Simulation summary

r²SCAN+rVV10 run on Na2C13(BH4) (space group P3) finished: energy barrier for interlayer sliding = 0.13 meV Å⁻², interlayer slip barrier (harder-to-shear interface if there are two) = 0.13 meV Å⁻²
r²SCAN+U+rVV10 run on Ca2NiO3Cl (space group P4/nmm) finished: energy barrier for interlayer sliding = 13.56 meV Å⁻², interlayer slip barrier (harder-to-shear interface if there are two) = 13.56 meV Å⁻²
r²SCAN+rVV10 run on 2H-tungsten disulfide finished: energy barrier for interlayer sliding = 2.65 meV Å⁻², interlayer slip barrier (harder-to-shear interface if there are two) = 2.65 meV Å⁻²
rev-vdW-DF2 run on K3Zn2As2 (space group R-3m) finished: energy barrier for interlayer sliding = 0.34 meV Å⁻², interlayer slip barrier (harder-to-shear interface if there are two) = 0.34 meV Å⁻²
r²SCAN+rVV10 run on TaNi2TeSe (space group Pnma) finished: energy barrier for interlayer sliding = 1.64 meV Å⁻², interlayer slip barrier (harder-to-shear interface if there are two) = 1.64 meV Å⁻²
r²SCAN+rVV10 run on ZnNiP2S6 (space group Cc) finished: energy barrier for interlayer sliding = 1.11 meV Å⁻²
r²SCAN+rVV10 run on GdHI2 (space group P63/mmc) finished: energy barrier for interlayer sliding = 1.15 meV Å⁻², interlayer slip barrier (harder-to-shear interface if there are two) = 1.15 meV Å⁻²
r²SCAN+rVV10 run on ZrTe3 (space group P21/m) finished: energy barrier for interlayer sliding = 2.39 meV Å⁻², interlayer slip barrier (harder-to-shear interface if there are two) = 2.39 meV Å⁻²